Simulation summary

[r2SCAN] BaAuGa2Sn [I4mm]: absorptive part of the interband relative permittivity at 0.5 eV = 46, absorptive part of the interband relative permittivity at 0.75 eV = 34, absorptive part of the interband relative permittivity at 1 eV = 29, absorptive part of the interband relative permittivity at 1.25 eV = 17, absorptive part of the interband relative permittivity at 1.5 eV = 18, absorptive part of the interband relative permittivity at 2 eV = 20
[r2SCAN] Cu4Sn7S16 [R3m, No. 160]: mean atomic volume = 21 Å3/atom
[r2SCAN+rVV10] SnSeS [C2/m, No. 12], at 600 K: heat-carrier mean free path (median) = 25 nm, median group velocity of heat-carrying phonons = 2.6 km/s, median phonon scattering time for heat-carrying modes = 8.9 ps
[r2SCAN] AgAl11O17 [Ama2, No. 40]: heat of formation = -3.1 eV per atom
[r2SCAN] Ti2BP (10-12) [P63/mmc, No. 194]: surface energy per unit area = 1.9 J m⁻²
[r2SCAN+rVV10] CaPdF4 [I4/mcm]: frequency of the lowest-lying optic mode at the zone centre = 113 cm^-1, highest zone-centre vibrational frequency including the LO shift = 575 cm^-1
[r2SCAN] Zr7Al [Fm-3m, No. 225]: bulk modulus B0 = 94 GPa
[vdW-DF-cx] Sc2FeAl4Ga2 [I4/mmm]: mean atomic volume = 17 Å3/atom